| crystal | symmetry | system | method | remark | result |
|---|---|---|---|---|---|
| LaNi2Au3 | Imm2 | - | DFT (r2SCAN) | - | field gradient Vzz (La) -2.13 ×10²¹ V/m²; quadrupole coupling size (La) 10.6 MHz; highest NQR line (La) 2.25 MHz; field gradient Vzz (Ni) -1.31 ×10²¹ V/m²; field gradient's asymmetry (Ni) 0.35 |
| SbSiTa | P4/nmm | - | DFT (r2SCAN) | metallic, and in good metals electrons carry most of the heat | electronic thermal conductivity by Wiedemann Franz at 300 K 25 W/(m K); bulk over shear modulus 1.42; longitudinal sound speed 5.32 km/s; transverse sound speed 3.21 km/s; mean sound speed 3.55 km/s; Debye temperature 402 K; minimum lattice thermal conductivity 0.94 W/(m K) |
| La3ScO | Pm-3m | - | WC | - | formation energy -1.17 eV per atom |
| AuIn<sub>5</sub>Pd<sub>6</sub> | Immm | - | DFT (r2SCAN) | - | states at the Fermi level per eV per atom of its element (Pd 4d) 0.23; states at the Fermi level per eV per atom of its element (Au 5d) 0.092; states at the Fermi level per eV per atom of its element (In 5s) 0.080; states at the Fermi level per eV per atom of its element (In 5p) 0.34 |
| PtZnZr | Cmcm | - | DFT-PBEsol | - | formation energy -0.84 eV per atom |
| ZrSiC2 | P63mc | - | DFT-PBEsol | doubtful | mean electronic relative permittivity 14.55; long-wavelength refractive index (mean over directions) 3.815 |
| Ba<sub>2</sub>PdSr<sub>3</sub> | Immm | - | MACE-MPA-0 (machine-learned potential) | - | bulk modulus 14 GPa |
| La<sub>5</sub>O<sub>24</sub>Y<sub>11</sub> | P1 | - | DFT (r2SCAN) | - | shear modulus 55.2 GPa; Young's modulus 146 GPa; Poisson ratio 0.32; density 5.34 g/cm³; hydrostatic bulk modulus 136 GPa; universal anisotropy index 0.12 |
| AgZnInTe3 | Cm | Ag vacancy, in the growth that favours it most | r2SCAN+rVV10 with HSE06 band edges | - | formation energy with Fermi level at valence band top (charge +1) 1.28 eV; formation energy with Fermi level at valence band top (charge 0) 0.55 eV; formation energy with Fermi level at valence band top (charge -1) 0.58 eV |
| Ca<sub>2</sub>LiRh<sub>3</sub> | R-3m | - | DFT (r2SCAN) | - | resistivity times mean free path along worst axis 95.8 ×10⁻¹⁶ Ω m²; spin polarisation of current 4 % |
| Ge<sub>2</sub>Sb<sub>2</sub>Se<sub>5</sub> | P-3m1 | neutral Ge monovacancy, Ge-rich | r2SCAN+rVV10 | - | unrelaxed formation energy 0.32 eV; change of net moment 0.0 μB |
| CoCuKSe<sub>3</sub> | P2<sub>1</sub>/m | - | DFT (r2SCAN) | - | formation energy -0.56 eV per atom |